* Ni3Si (Pm-3m): r²SCAN principal plasma energy ratio ħω_p,mid/ħω_p,max 1, solar absorptance αs (flat surface) 34 %, visible light transmittance of a film 10 nm thick 16.7 %, quasi-static Q_LSPR (−ε1/ε2) at 555 nm 0.61, spectral reflectance at 555 nm 69 %, polarised reflectance contrast ΔR at 555 nm 0 points